r²SCAN gives Pr2O2(CO3) in Cmcm a conduction-band effective mass of 0.99 m_e.

r²SCAN+U+rVV10 gives K2CdNiCl6 in R-3m a n(K 3p) per atom summed over filled states of 6.0, a barycentre of the filled part of the K 3p band referenced to the valence band edge Ev of -12.04 eV, a n(Cd 4d) per atom summed over filled states of 10, a barycentre of the filled part of the Cd 4d band referenced to the valence band edge Ev of -7.01 eV, a n(Ni 3d) per atom summed over filled states of 8.3 and a barycentre of the filled part of the Ni 3d band referenced to the valence band edge Ev of -3.14 eV.

r²SCAN predicts that copper dissolved at low concentration in cubic Laves phase lanthanum dialuminide (remark: it replaces Al; with a chemical potential of -0.69 eV for the replaced atom) has a solution energy relative to the elemental solute of -0.14 eV.

r²SCAN with HSE06 band edges predicts that phosphorus substituting for sulfur (P_S) in triclinic In4Bi3S10 in P-1, no. 2 (2i site, fractional coordinates 0.37, 0.52, 0.9, growth regime where this defect forms most readily) has a defect formation energy E^f for a mid-gap Fermi level of 0.52 eV.

r²SCAN predicts that triclinic V2Ba2Se5 in P-1, no. 2 has a mean atomic volume of 27.8 Å3/atom.

r²SCAN predicts that ZrRu on a 3C-SiC (001) substrate has an interface energy of 1.53 J/m2.

PBEsol gives cubic TiPtNiRu in F-43m, no. 216 a mass density of 12.24 g/cm3, a ⟨dNN⟩ of 2.608 Å, a unit cell dimension a of 6.024 Å and a mean Ti-site bond distance (CN = 8) of 2.608 Å.

r²SCAN gives orthorhombic Zn3CdS4 in Amm2, no. 38 ((001)-plane biaxial strain: +1.6%, cell clamped out of plane) a strain energy per atom of 5.067 meV per atom and a mean in-plane stress (negative in compression) of 2.337 GPa.

r²SCAN gives cubic AuAgPdY in F-43m, no. 216 a color coordinate L* of 79, a CIE a* of 21, a b* of 21 and a C* (CIELAB color) of 30.

r²SCAN+rVV10 with HSE06 band edges gives F on Te's site in HgBeTe2 in I-42d a zero-phonon transition energy for hole capture by the q = 0 defect of 1.10 eV, an average phonon energy for hole capture in charge state 0 of 13 meV and a crossing-point barrier for nonradiative multiphonon hole capture by the center in charge state 0 of 0.04 eV.

HSE06+D3(BJ) gives rhombohedral GeSn2S6 in R-3, no. 148 a B0 of 45 GPa.

r²SCAN predicts that Ga3Al2N4Sb in Cm has a density of states within about 0.2 eV of the Fermi energy of 0.160 states/eV per atom.

r²SCAN gives CsSBr2 in C2 a band gap Eg neglecting spin-orbit coupling (r2SCAN) of 2.23 eV.

r²SCAN gives Mn3Bi2Se2 in C2/m a n(Se 4p) per atom summed over filled states of 4.7 and an occupied Se 4p band center relative to the Fermi level of -3.84 eV.

r²SCAN predicts that Ti7W(CO3)16 in P-1 has a ΔHf of -1.91 eV per atom.

phonons at Γ and the response to a field (r²SCAN) predicts that wurtzite-derived magnesium germanium nitride has a static dielectric constant used in AMSET of 8.7 and an effective polar optical phonon energy of 91 meV.

r²SCAN gives monoclinic Sc3PSe2 in C2/m, no. 12 a wavelength of the reflectance dip of 610 nm and a R at the reflectance dip of 18 %.

LDA gives monoclinic MnWSe4 in C2/m, no. 12 a magnetic moment per atom of 0.37 μ_B/atom.

r²SCAN gives LaRhIr2B in P4/mmm a ΔHf of -0.61 eV per atom.

PBEsol predicts that In2Ga4P3Bi3 in P3m1 has a ΔHf of -0.02 eV per atom.

the study of adsorption in HSE06+D4 (starting from r²SCAN's structures) gives the (110) surface plane of orthorhombic CrScCoO4 in Imma, no. 74 (slab: large) a HSE06-D4 adsorption energy of CO of -0.75 eV.

r²SCAN+rVV10 shifted to the HSE06 gap predicts that trigonal BiCaFrCl6 in P312, no. 149 has a real part of the refractive index at 589 nm with the electric field perpendicular to c of 1.78 and a refractive index nc at 589 nm of 1.77.

r²SCAN+U gives InVF4 in C2/c a root-mean-square displacement of indium atoms along a at 298 K of 0.160 Å, a root mean square displacement (RMSD) of In along the crystallographic b axis at 298 K of 0.138 Å, an rms displacement of In along c at 298 K of 0.199 Å, a root-mean-square displacement of vanadium atoms along a at 298 K of 0.093 Å, a root mean square displacement (RMSD) of V along the crystallographic b axis at 298 K of 0.080 Å and an rms displacement of V along c at 298 K of 0.080 Å.

r²SCAN+rVV10 gives Sc2O3-Al2O3-SiO2 glass (22 mol% Al2O3 and 12.2 mol% Sc2O3, balance SiO2) (remark: a learned potential made the glass; this method failed its lab check; its conductivities tend to be low) an Allen–Feldman thermal conductivity κAF at room temperature of 0.951 W/m·K and an α(300 K) of 0.464 mm²/s.